Calculated properties

crystal  symmetry  case  method  result
orthorhombic gallium antimonate (GaSbO4)  Pmn21  -  DFT-HSE06  E_f -1.49 eV per atom
rhombohedral yttrium monoaluminate (YAlO3)  R-3c  (11-20) facet, 5.3 Å film  DFT-PBEsol  surface energy γ 1.32 J/m2